Computed values

r2SCAN gives RuCuCa2O6 (No. 14) a constant-volume heat capacity at 50 K of 22 J/(mol K), a constant-volume heat capacity at 100 K of 78 J/(mol K), a constant-volume heat capacity at 200 K of 160 J/(mol K), a constant-volume heat capacity at 298 K of 199 J/(mol K), a constant-volume heat capacity at 600 K of 235 J/(mol K) and a constant-volume heat capacity at 1000 K of 244 J/(mol K). r2SCAN gives half-Heusler SnPdZr a constant-volume heat capacity at 50 K of 21.6 J/(mol K), a constant-volume heat capacity at 100 K of 50.4 J/(mol K), a constant-volume heat capacity at 200 K of 67.2 J/(mol K), a constant-volume heat capacity at 298 K of 71.4 J/(mol K), a constant-volume heat capacity at 600 K of 73.8 J/(mol K) and a constant-volume heat capacity at 1000 K of 74.4 J/(mol K). r2SCAN predicts that Ga2Gd4O9 (No. 14) has a constant-volume heat capacity at 50 K of 58 J/(mol K), a constant-volume heat capacity at 100 K of 142 J/(mol K), a constant-volume heat capacity at 200 K of 248 J/(mol K), a constant-volume heat capacity at 298 K of 300 J/(mol K), a constant-volume heat capacity at 600 K of 351 J/(mol K) and a constant-volume heat capacity at 1000 K of 366 J/(mol K). r²SCAN+rVV10 predicts that B2S2O9 (No. 5) has a constant-volume heat capacity at 50 K of 18 J/(mol K), a constant-volume heat capacity at 100 K of 53 J/(mol K), a constant-volume heat capacity at 200 K of 120 J/(mol K), a constant-volume heat capacity at 298 K of 173 J/(mol K), a constant-volume heat capacity at 600 K of 260 J/(mol K) and a constant-volume heat capacity at 1000 K of 296 J/(mol K). r2SCAN predicts that NaScS2 (R-3m) has a constant-volume heat capacity at 50 K of 15.6 J/(mol K), a constant-volume heat capacity at 100 K of 50.8 J/(mol K), a constant-volume heat capacity at 200 K of 82.0 J/(mol K), a constant-volume heat capacity at 298 K of 90.8 J/(mol K), a constant-volume heat capacity at 600 K of 97.6 J/(mol K) and a constant-volume heat capacity at 1000 K of 98.8 J/(mol K). r²SCAN+U+rVV10 gives Mn5O9F (P1) a constant-volume heat capacity at 50 K of 22 J/(mol K), a constant-volume heat capacity at 100 K of 70 J/(mol K), a constant-volume heat capacity at 200 K of 188 J/(mol K), a constant-volume heat capacity at 298 K of 262 J/(mol K), a constant-volume heat capacity at 600 K of 340 J/(mol K) and a constant-volume heat capacity at 1000 K of 362 J/(mol K). r2SCAN predicts that WAl2Sr3O9 (No. 164) has a constant-volume heat capacity at 50 K of 39 J/(mol K), a constant-volume heat capacity at 100 K of 116 J/(mol K), a constant-volume heat capacity at 200 K of 225 J/(mol K), a constant-volume heat capacity at 298 K of 284 J/(mol K), a constant-volume heat capacity at 600 K of 345 J/(mol K) and a constant-volume heat capacity at 1000 K of 363 J/(mol K). r²SCAN+rVV10 predicts that Sr6TeSe3S2 (No. 12) has a constant-volume heat capacity at 50 K of 120 J/(mol K), a constant-volume heat capacity at 100 K of 224 J/(mol K), a constant-volume heat capacity at 200 K of 277 J/(mol K), a constant-volume heat capacity at 298 K of 289 J/(mol K), a constant-volume heat capacity at 600 K of 296 J/(mol K) and a constant-volume heat capacity at 1000 K of 299 J/(mol K).